Q: What does r²SCAN give for IrLa in P6_3/mmc, No. 194?
A: The ΔH_f is -0.8 eV atom⁻¹.

Task: estimate the BEEF-vdW result for Sc3Cu2 in P4/mmm (remark: doubtful: it includes the strain energy of another functional's geometry).
Answer: ΔH_f -0.2 eV atom⁻¹

Task: estimate the r²SCAN result for Cu3PdZn4 in I4/mmm, No. 139.
Answer: ΔH_f -0.2 eV atom⁻¹

Task: estimate the r²SCAN result for As4La2Pd3Zn in P-4m2, No. 115.
Answer: ΔH_f -0.9 eV atom⁻¹

Task: estimate the r2SCAN+rVV10 result for CeCu2Se4Tl2 in C2/m, No. 12.
Answer: ΔH_f -0.9 eV atom⁻¹

Task: estimate the RPA result for LuPd3 in Pm-3m (on the r2SCAN structure).
Answer: ΔH_f -0.9 eV atom⁻¹

Q: What does PBEsol+D3(BJ) give for As4GeMg2Sn in I-4, No. 82 (remark: doubtful: it includes the strain energy of another functional's geometry)?
A: The ΔH_f is -0.2 eV atom⁻¹.

Q: What does r²SCAN give for NaCeOsH6 in F-43m?
A: The ΔH_f is -0.6 eV atom⁻¹.

Q: What does r2SCAN+rVV10 give for As2K2MgYb in P-4m2, No. 115?
A: The ΔH_f is -0.9 eV atom⁻¹.

Q: What does r²SCAN give for Sb2ScV2Zr in I4mm, No. 107?
A: The ΔH_f is -0.6 eV atom⁻¹.

Task: estimate the LDA result for Sr2IrRuFe2Ge4 in C222 (remark: doubtful: it includes the strain energy of another functional's geometry).
Answer: ΔH_f -0.4 eV atom⁻¹

Q: What does PET-OMat-S (machine-learned potential) give for CuIr3La4 in Pmm2, No. 25?
A: The ΔH_f is -0.6 eV atom⁻¹.